CoPtNi2Cu4 in I4mm | PET-OMat-S (machine-learned potential) | polycrystalline shear modulus in the Voigt-Reuss-Hill approximation 61.48 GPa | aggregate Young's modulus Y (VRH) 165.1 GPa | C$_{11}$ 221.9 GPa | C$_{12}$ 155.9 GPa | C$_{13}$ 151.9 GPa | C$_{33}$ 210.1 GPa
Mo$_{1.25}$V$_{3.75}$Si$_{3}$ in I4/mcm, tetragonal, randomly mixed alloy | r²SCAN | formation energy from the elements -0.58 eV per atom
Ca$_{2}$RuIrGaSi in Pmm2, orthorhombic, +6.75% shear strain between [010] and [100] | HSE | mean density of states in a window of roughly ±0.2 eV centred on E$_{F}$ 0.179 states/eV per atom | strain energy E$_{s}$ 23.71 meV/atom | shear stress 5.386 GPa
VCo$_{9}$Al$_{2}$ in P4/mmm, tetragonal | r²SCAN | total magnetic moment per atom 0.93 μ_B/atom
CaScCF in P2/m, monoclinic | r²SCAN | calculated electronic band gap 0.00 eV
a-In$_{0.38}$Zn$_{0.34}$Hf$_{0.28}$O$_{1.47}$ | r2SCAN+rVV10 (remark: a learned potential made the glass; this method failed its lab check; its conductivities tend to be low) | Allen-Feldman thermal conductivity at 600 K 0.912 W/(m·K)
a-Ge$_{34}$Sb$_{19}$Te$_{47}$ | r2SCAN+rVV10 (remark: a learned potential made the glass; its conductivities tend to be high) | Cahill-Pohl lower limit to the thermal conductivity at 300 K 0.29 W/(m·K) | high-temperature limit of the Cahill-Pohl minimum thermal conductivity 0.29 W/(m·K) | speed of sound (longitudinal) 2.50 km s⁻¹ | v$_{T}$ 1.38 km s⁻¹
WNiP in P-62m, hexagonal | PBEsol + SOC | electron-phonon coupling strength 0.76 | proportion of the total e-ph coupling strength λ carried by the three lowest-lying branches 22 % | superconducting critical temperature T$_{c}$ 7.1 K | anisotropic T$_{c}$ 7.9 K | superconducting transition temperature from the McMillan formula 7.8 K | Allen–Dynes T$_{c}$ 8.1 K
a-Se$_{0.75}$Ag$_{0.25}$ | r2SCAN+rVV10 (remark: a learned potential made the glass; this method failed its lab check; its conductivities tend to be low) | κ$_{AF}$(300 K) 0.192 W/(m·K) | 300 K thermal diffusivity 0.120 mm²/s
polar orthorhombic hafnia, migration of the Li interstitial, q=+1 | CCSD(T) embedded in RPA+ (remark: this method missed its lab check) | migration energy along the [0 0 1] direction 1.17 eV
AcAlIO6 in P312 | r²SCAN | average volume of aluminum atoms by Bader partitioning 3.2 Å³ | average volume of actinium atoms by Bader partitioning 22.7 Å³ | average volume of iodine atoms by Bader partitioning 11.0 Å³ | average volume of oxygen atoms by Bader partitioning 14.9 Å³
rhombohedral Ag₂InBiI₆ in R3, no. 146 | GGA-PBEsol (remark: without LO-TO splitting) | highest Γ-point phonon frequency 139 1/cm
C$_{4}$H$_{4}$BrN$_{2}$NaO$_{3}$ in C2/c, monoclinic | r2SCAN+rVV10 | u$_{rms}$(O) along a at 298 K 0.151 Å | O rms displacement from equilibrium along b, ⟨u_b²⟩^(1/2), at 298 K 0.186 Å | root-mean-square displacement of oxygen along the c axis at 298 K 0.145 Å | u$_{rms}$(N) along a at 298 K 0.128 Å | N rms displacement from equilibrium along b, ⟨u_b²⟩^(1/2), at 298 K 0.172 Å | root-mean-square displacement of nitrogen along the c axis at 298 K 0.124 Å
BaIn$_{2}$SnBr$_{6}$ in R3, rhombohedral | r2SCAN+rVV10 | conduction-band effective mass 1.20 m_e
Y$_{2}$Cu$_{2}$Ga in Cmmm, orthorhombic | r²SCAN | calculated electronic band gap 0.00 eV
perovskite rubidium manganese trifluoride | r2SCAN+U | energy above the convex hull 0.0 meV/atom | volumetric mass density 4.29 g cm⁻³; vs lab value: density = 4.32 g/cm³ (perovskite)
MgPtO$_{3}$ in R3c, rhombohedral | r²SCAN | electron polaron coupling constant α 0.669 | e⁻ polaron binding energy 50 meV | e⁻ polaron eff. mass 1.9 m_e | hole Fröhlich coupling constant 0.717 | polaronic binding energy of a hole 53 meV
SrEu$_{2}$NpO$_{6}$ in C2/m, monoclinic | r2SCAN+U | principal component of the electric field gradient at the strontium site 10.7 ×10²¹ V/m² | electric field gradient asymmetry η at the strontium nucleus 0.73 | abs(C$_{Q}$) for Sr 79.0 MHz | frequency of the uppermost Sr NQR line 12.6 MHz
Sr$_{2}$CrPaS$_{6}$ in P2$_{1}$/c, monoclinic | r²SCAN | density-of-states mass of conduction electrons 8.9 m_e | effective conduction band density of states (300 K) 6.6e+20 per cm³ | energy offset of the next same-spin conduction band 0.02 eV | valence-band hole effective mass 2.6 m_e | m$_{dh}$* 3.8 m_e | effective density of states at the valence band edge at 300 K 1.8e+20 per cm³
MgTiRhIn in F-43m, cubic | r²SCAN | V/N 16.6 A^3/atom
K$_{3}$Pu$_{2}$ZrSe$_{6}$ in C2/m, monoclinic | HSE | calculated electronic band gap 0.12 eV
Sc2InGa2N5 in P-1, P-1 order with 44% unlike pairs | GGA-PBEsol | V/N 10.8 A^3/atom
Hf$_{4}$GaAlN$_{2}$ in P-6m2, hexagonal, neutral antisite Ga on the Al sublattice (GaAl), 32-atom cell, from the pure elements | MACE-MPA-0 (machine-learned potential) | ΔE$_{f}$ -0.14 eV
YBiWO$_{6}$ in P-31c, trigonal | r²SCAN | incompressibility 133 GPa